Computed values

At the PBEsol level, FrLiZnPo₂ (space group I4̄m2) shows a unit cell volume of 330.3 Å³ and a number of atoms in the cell of 10.

At the r2SCAN level, ordered Zr₀.₅Ti₀.₅O₂ (space group P4̄m2) shows a unit cell volume (6 atoms) of 63.51 Å³ and a volume per atom of 10.58 Å³.

According to r2SCAN+rVV10, PtMoTe₄ (space group P6̄m2) has a unit cell volume of 155.5 Å³, a number of formula units Z of 1 and a volume per atom of 25.91 Å³.

At the r2SCAN level, LaAlSi (space group I-4m2) shows a unit cell volume of 276.4 Å³ and a number of formula units Z of 4.

According to r2SCAN, Ag₂CuIn₃Sn₂ (space group Pm) has a unit cell volume (8 atoms) of 178.1 Å³.

According to r2SCAN+rVV10, tavorite V(PO₄)F has a unit cell volume of 315.8 Å³ and a number of atoms in the cell of 28.

According to r2SCAN+U, Pr5Fe2O12 (space group C2/m) has a unit cell volume of 551.4 Å³ and a number of formula units Z of 2.

According to PBE, AlBN₂ (space group P4̄m2) has a unit cell volume of 32.77 Å³ and a number of formula units Z of 1.

According to r2SCAN+rVV10, MnIn₁₈Ga₁₇As₃₅Se (space group Pm) has a unit cell volume of 1821 Å³ and a number of atoms in the cell of 72.

According to B3LYP, GeO2 (space group C2/c) has a unit cell volume (48 atoms) of 658.6 Å³.

At the GFN1-xTB (tight binding) level, cubic BAs (space group F4̄3m) shows a unit cell volume of 104.5 Å³ and a number of formula units Z of 4.

According to PBE, CsNbF₆ (space group R3̄m) has a unit cell volume (hexagonal axes) of 498.0 Å³, a number of formula units Z of 3 and a volume per atom of 20.75 Å³.

At the r2SCAN+rVV10 level, MnBr₂ (space group P3̄1m) shows a unit cell volume of 228.0 Å³ and a number of formula units Z of 3.

According to PBE, K2Au2Zr2PN3 (space group Fmm2) has a unit cell volume of 1005 Å³, a number of atoms in the cell of 40 and a volume per atom of 25.12 Å³.

At the r2SCAN+D3(BJ) level, alpha-MgCl2 (space group R-3m) shows a unit cell volume (hexagonal axes, Z = 3) of 196.4 Å³.

According to PET-OMAD-S (machine-learned potential), Cu₈Au (space group Immm) has a unit cell volume of 217.3 Å³ and a number of formula units Z of 2.

According to PBEsol, CdTiBr₆ (space group R3̄) has a unit cell volume (hexagonal axes, 24 atoms) of 648.2 Å³.

At the OFR2 level, MoBO₄ (space group I4̄) shows a unit cell volume (Z = 2) of 167.3 Å³ and a volume per atom of 13.94 Å³.

According to r2SCAN, Sr(NO3)2 (space group Pa-3) has a unit cell volume (36 atoms) of 468.7 Å³ and a volume per atom of 13.02 Å³.

At the PBEsol level, MgSr₂TeO₆ (space group P4/mmm) shows a unit cell volume of 129.3 Å³, a number of formula units Z of 1 and a volume per atom of 12.93 Å³.

At the PBEsol level, MgSe₂ (space group C2/m) shows a unit cell volume of 145.1 Å³ and a number of formula units Z of 2.

According to r2SCAN, Hf₂TaGe₂ (space group P4/mbm) has a unit cell volume (10 atoms) of 178.6 Å³.

At the r2SCAN+rVV10 level, BaSnS₂ (space group P2₁/m) shows a unit cell volume of 230.4 Å³ and a number of atoms in the cell of 8.

At the PBE+U level, CrNiFe₄O₈ (space group Imm2) shows a unit cell volume of 313.3 Å³, a number of atoms in the cell of 28 and a volume per atom of 11.19 Å³.